Task: estimate the hybrid DFT (HSE06) result for cubic boron arsenide in F-43m.
Answer: cell volume V (8 atoms) 108.6 Å³

Q: What does DFT-PBEsol give for trigonal CN3Nb2Ta2 in P3m1?
A: The unit cell volume (8 atoms) is 84.42 Å³.

Task: estimate the r2SCAN+rVV10 result for K2Ag2GeS4 in Fddd.
Answer: volume of the unit cell (72 atoms) 1742 Å³ and volume per atom 24.20 Å³

Task: estimate the DFT (r2SCAN) result for cubic Be5Co3 in Im-3m.
Answer: unit cell volume 133.0 Å³ and number of atoms in the cell 16

Q: What does PBEsol+D3(BJ) give for tetragonal BCuHg2Se4 in I-4?
A: The unit cell volume is 341.9 Å³ and the number of atoms in the cell is 16.

Q: What does DFT (r2SCAN) give for monoclinic CdCsInTe3 in C2/c?
A: The volume of the unit cell (Z = 16) is 3979 Å³.

Task: estimate the DFT-PBEsol result for orthorhombic ordered Hf0.8Ti0.2C in Immm.
Answer: volume of the unit cell (20 atoms) 236.3 Å³

Q: What does MACE-MPA-0 (machine-learned potential) give for rhombohedral Al2Ga5P4Sb3 in R3m?
A: The volume of the unit cell (hexagonal axes, Z = 3) is 1032 Å³.

Q: What does DFT (r2SCAN) give for trigonal BO4V in P3?
A: The cell volume (Z = 1) is 109.9 Å³ and the volume per atom is 18.31 Å³.

Task: estimate the DFT (r2SCAN) result for monoclinic Ag7Ni in C2/m.
Answer: cell volume (Z = 2) 262.3 Å³

Q: What does TM give for cubic BaGaIrTi in F-43m?
A: The unit cell volume (16 atoms) is 303.6 Å³.

Q: What does MACE-MPA-0 (machine-learned potential) give for cubic CaFe4Sc in F-43m?
A: The volume of the conventional unit cell (Z = 4) is 369.6 Å³ and the volume per atom is 15.40 Å³.

Q: What does RPBE give for TiWAgCu in P4mm?
A: The volume of the unit cell (4 atoms) is 64.46 Å³ and the volume per atom is 16.12 Å³.

Task: estimate the DFT (r2SCAN) result for hexagonal LiMnRu8 in P-6m2.
Answer: unit cell volume (10 atoms) 136.0 Å³ and volume per atom 13.60 Å³

Task: estimate the r2SCAN+U result for monoclinic La2Ni2O5 in C2/c.
Answer: unit cell volume (36 atoms) 458.3 Å³ and volume per atom 12.73 Å³

Task: estimate the PET-MAD-S 1.6 (machine-learned potential) result for orthorhombic PtSnTe4 in Imma.
Answer: conventional cell volume 758.1 Å³ and number of atoms in the cell 24

Q: What does revTPSS give for ZnLaPtAu in R3m?
A: The conventional cell volume (hexagonal axes) is 248.8 Å³ and the number of formula units Z is 3.

Task: estimate the PET-OMat-S (machine-learned potential) result for hexagonal Al2GaP3 in P63mc.
Answer: cell volume (Z = 2) 250.7 Å³ and volume per atom 20.89 Å³

Q: What does PET-MAD-S 1.6 (machine-learned potential) give for hexagonal FrLuTe2 in P63/mmc?
A: The cell volume V (Z = 2) is 310.6 Å³.

Task: estimate the HSEsol result for monoclinic BHg23LiMg7S32 in Cm.
Answer: cell volume V 3030 Å³ and number of formula units Z 2

Q: What does hybrid DFT (HSE06) give for tetragonal AgFSeSr in P4/nmm?
A: The unit cell volume is 163.0 Å³, the number of atoms in the cell is 8 and the volume per atom is 20.38 Å³.

Task: estimate the DFT (r2SCAN) result for tetragonal CoFe2Pt3 in P4/mmm.
Answer: cell volume 82.37 Å³ and number of atoms in the cell 6

Q: What does DFT (r2SCAN) give for hexagonal CuLaNi4 in P-6m2?
A: The volume of the conventional unit cell (Z = 1) is 85.26 Å³ and the volume per atom is 14.21 Å³.

Task: estimate the DFT-PBEsol result for trigonal Ag3Bi2Pr in P-3m1.
Answer: volume of the unit cell (6 atoms) 141.0 Å³

Task: estimate the r2SCAN+D3(BJ)-ATM result for orthorhombic Pt3ScZn3Zr2 in Amm2.
Answer: unit cell volume 309.1 Å³, number of formula units Z 2 and volume per atom 17.17 Å³

Task: estimate the DFT-PBEsol result for trigonal ordered Hf0.75Zr0.25Sb0.5As0.5 in P3m1.
Answer: unit-cell volume (8 atoms) 170.0 Å³

Task: estimate the DFT (r2SCAN) result for cubic F3HgK in Pm-3m.
Answer: volume of the conventional unit cell 92.25 Å³ and number of formula units Z 1

Task: estimate the hybrid DFT (HSE06) result for rhombohedral LuO2Rb in R-3m.
Answer: conventional cell volume (hexagonal axes, Z = 3) 196.4 Å³

Task: estimate the DFT-PBEsol result for perovskite potassium magnesium fluoride.
Answer: unit-cell volume (5 atoms) 63.62 Å³ and volume per atom 12.72 Å³

Task: estimate the SevenNet-0 (machine-learned potential) result for rutile MgF2 in P42/mnm.
Answer: unit cell volume (6 atoms) 67.73 Å³ and volume per atom 11.29 Å³

Q: What does DFT-PBEsol give for zinc silicate phase II?
A: The unit-cell volume is 318.4 Å³ and the number of formula units Z is 4.

Task: estimate the DFT (r2SCAN) result for V2Co3NiSi6 in R3m.
Answer: volume of the conventional unit cell (hexagonal axes) 467.1 Å³, number of formula units Z 3 and volume per atom 12.98 Å³